Computed values

MoNi5 (F-43m, no. 216) / DFT-HSE06 / density of states within about 0.4 eV of the Fermi level 0.627 states/eV per atom
Na2LuF6 (P1) / DFT-r2SCAN / field gradient Vzz (Lu) -9.56 ×10²¹ V/m² / field gradient's asymmetry (Lu) 0.79 / quadrupole coupling size (Lu) 807 MHz / highest NQR line (Lu) 161 MHz
LaPdAu4 (P-6m2, no. 187) / DFT-r2SCAN / states at the Fermi level 0.44 per eV per atom
L12 NbRu3 (Pm-3m, no. 221), +2.4% [110] uniaxial strain / PBEsol+DMFT / largest lasting moment of a d shell in the paramagnet 0.166 μB / largest instantaneous moment of a d shell 1.703 μB / mass enhancement of the quasiparticles 1.216
RbKInF5 (Pmmm, no. 47) / r2SCAN+D3(BJ)-ATM (remark: doubtful) / hole mass (harmonic mean over directions) 3.729 m_e
Ag6Mo10O33 (P-1, no. 2), silver-site vacancy (V_{Ag}), chemical potentials from equilibrium with the compound's decomposition products, position 2i, (x, y, z) = (0.35, 0.01, 0.25) / r2SCAN with HSE06 band edges (remark: further charges may be stable) / formation energy with Fermi level in mid gap 0.67 eV
ScPd4In (C2/m, no. 12) / DFT-r2SCAN / states at the Fermi level per eV per atom of its element (Sc 3d) 0.46 / states at the Fermi level per eV per atom of its element (Pd 4d) 0.16 / states at the Fermi level per eV per atom of its element (In 5s) 0.073 / states at the Fermi level per eV per atom of its element (In 5p) 0.42
NaO2 (Pnnm, no. 58) / r2SCAN shifted to the HSE06 gap / theoretical onset above band gap 0.07 eV / onset of direct absorption at 10 per μm 2.78 eV / direct absorption at 589 nm 0.00 per μm / efficiency of an ideal solar cell 0.5 μm thick by direct absorption 7.6 %
Ga2PN (P4/mmm, no. 123) / DFT-HSE06 (remark: without LO-TO splitting) / highest zone-center phonon 385 cm-1
Ir4Al (I4/m), (231) surface / DFT-r2SCAN / surface energy 2.50 J/m2
LiBaP (P63/mmc, no. 194) / DFT-HSE06 / theoretical band gap 1.69 eV
scheelite-type NdAsO4 / DFT-r2SCAN / electrons per atom (filled shells, O 2p) 4.9 / band centre from the valence band top (filled shells, O 2p) -2.09 eV
ZnMn3O7 (R-3, no. 148) / r2SCAN+U+rVV10 / bulk modulus 120 GPa
Na2PdH2 (I4/mmm) / r2SCAN + spin-orbit coupling (remark: The undoped crystal's own electrons and holes change the coefficient by 10 μV/K or more up to 10²⁰ per cm³ at 300 K, up to 10²¹ at 600 K and up to 10²¹ at 900 K, and the second set's often at heavier doping and lower temperature too. Those values, of which some even have their sign reversed, hang on the overlap, and on giving electrons and holes the same relaxation time. r2SCAN can close a real gap. HSE06 gives these bands no gap) / undoped carriers of each sign (300 K) 2.9e+20 per cm³ / undoped carriers of each sign (600 K) 3.2e+20 per cm³ / undoped carriers of each sign (900 K) 3.6e+20 per cm³
ZrGe2O6 (P-31m, no. 162) / DFT-r2SCAN / vibrational free energy (50 K) 77 meV/atom / vibrational free energy (100 K) 76 meV/atom / vibrational free energy (200 K) 71 meV/atom / vibrational free energy (298 K) 58 meV/atom / vibrational free energy (600 K) -13 meV/atom / vibrational free energy (1000 K) -161 meV/atom
HfTaO3N (P21), at 600 K / DFT-r2SCAN / lattice thermal conductivity 6.2 W/(m K) / isotopically pure lattice thermal conductivity 6.2 W/(m K) / lattice thermal conductivity in 100 nm grains 4.7 W/(m K) / lattice thermal diffusivity 1.8 mm²/s / isochoric heat capacity 3.39 MJ/(m³ K) / heat capacity weighted anharmonic linewidth percent of frequency 2.8